Computed values

r²SCAN+D4 gives Lu2TaS6(0001) [P-31m] a work function of 6.8 eV. r²SCAN+rVV10 predicts that C10H7ClN4 [P-1] has an energy above hull of 342 meV/atom, a cohesive energy of 5.11 eV/atom and a density of 1.57 g/cm³. r2SCAN predicts that antiperovskite Sm3AlC (remark: metallic, and in good metals electrons carry most of the heat) has a bulk over shear modulus of 1.32, a longitudinal sound speed of 4.77 km/s, a transverse sound speed of 2.93 km/s, a mean sound speed of 3.24 km/s, a Debye temperature of 329 K and a minimum lattice thermal conductivity of 0.69 W/(m K). WC predicts that Ba3SrFe2O9 [P-3m1] (remark: doubtful) has a mean electron effective mass of 2.59 electron masses. r2SCAN gives TiTaFe2 [P4/mmm] a resistivity times mean free path along worst axis of 10.9 ×10⁻¹⁶ Ω m² and a spin polarisation of current of 67 %. HISS gives Fe3Al2(100) [Fdd2] (d_slab = 6.4 Å) (remark: doubtful: the cells may differ in a second way, such as a distortion that only some of them made, so their differences needn't come from the stated change) a work function of 4.6 eV. r²SCAN+rVV10 gives Ta2NbWRu2 [Cmmm] a density of states within about 0.2 eV of the Fermi level of 0.664 states/eV per atom. r2SCAN predicts that Ca5AgAl2 [I4/mcm] has a reflectance (450 nm) of 69 %, a reflectance (550 nm) of 72 %, a reflectance (633 nm) of 70 % and a reflectance (650 nm) of 69 %. r²SCAN+rVV10 predicts that Mg3GeI8 [R-3m] has an electrons per atom (filled shells, Ge 4s) of 2.0, a band centre from the valence band top (filled shells, Ge 4s) of -6.37 eV, an electrons per atom (filled shells, Ge 4p) of 1.9, an electrons per atom (filled shells, I 5p) of 5.5 and a band centre from the valence band top (filled shells, I 5p) of -2.09 eV. r2SCAN predicts that orthorhombic Ca2Ge has an electron mass (along b) of 0.15 m_e, an electron mass (along a) of 0.68 m_e and an electron mass (along c) of 0.74 m_e. r²SCAN+rVV10 gives La4Sb2N2Se [C2/m] a mean Bader basin volume (La) of 24.4 Å³, a mean Bader basin volume (Sb) of 47.9 Å³, a mean Bader basin volume (N) of 17.1 Å³ and a mean Bader basin volume (Se) of 35.0 Å³. r2SCAN gives Sc4IrZn [F-43m] a permittivity at 633 nm (ε1) of 6.1 and a permittivity at 633 nm (ε2) of 27. OFR2 gives BaAl2 [Fd-3m] a volume of 25 Å³ per atom. r2SCAN gives AgCu2Se2 [C2/c] a calculated band gap of 0.0 eV. AM05 predicts that BaPb2Te3 [P-3m1] (+1% biaxial strain in the (0001) plane, other dimensions held) has a hole mass (harmonic mean over directions) of 0.308 m_e, an energy relative to the unstrained cell of 1.644 meV/atom and a mean in-plane stress, positive in tension of 0.772 GPa. r2SCAN gives ZnGaAsS [R3m] a shear modulus of 42.0 GPa, a Young's modulus of 106 GPa, a Poisson ratio of 0.26, a density of 4.72 g/cm³, a hydrostatic bulk modulus of 73.8 GPa and a universal anisotropy index of 0.61. DD-RSH-CAM predicts that Ba vacancy in BaSc2Si3O10 [P21/m] has a transition level below conduction band (+2/+1) of 6.83 eV, a transition level above valence band (-1/-2) of 2.76 eV and a transition level below conduction band (-1/-2) of 6.02 eV. r2SCAN predicts that RbO3 [P21] has an elastic constant (C11) of 33.5 GPa, an elastic constant (C12) of 11.1 GPa, an elastic constant (C13) of 16.7 GPa, an elastic constant (C22) of 27.4 GPa, an elastic constant (C23) of 15.9 GPa and an elastic constant (C33) of 35.1 GPa. r²SCAN+rVV10 predicts that amorphous Si36N35C29 (mass density 2.756 g cm⁻³) (remark: a learned potential made the glass) has a harmonic heat capacity (100 K) of 0.162 J/(g K), a harmonic heat capacity (150 K) of 0.323 J/(g K), a harmonic heat capacity (200 K) of 0.477 J/(g K), a harmonic heat capacity (250 K) of 0.614 J/(g K), a harmonic heat capacity (300 K) of 0.730 J/(g K) and a harmonic heat capacity (400 K) of 0.905 J/(g K). HSE06 predicts that a random substitutional alloy of Y6W0.75Te0.25O12 [R-3] has a calculated band gap with spin-orbit coupling of 4.48 eV, a calculated least direct gap of 4.72 eV, a calculated gap bowing of 1.20 eV and a bowing with spin-orbit coupling of 1.36 eV. PBEsol predicts that Sn7S2Se2Te3 [C2/m] (on the lattice of Pb7S2Se2Te3) has a lowest optical phonon at the zone centre (negative if imaginary) of -69.13 cm⁻¹. r²SCAN+D3(BJ) predicts that PdSn2 [Fm-3m] (remark: doubtful) has a density of states within about 0.4 eV of the Fermi level of 0.326 states/eV per atom. r2SCAN predicts that TmCuGe [P63/mmc] has a permittivity at 633 nm (ε1) of -4.2 and a permittivity at 633 nm (ε2) of 26. r2SCAN gives Li5Tl2 [R-3m] a bulk modulus of 26 GPa.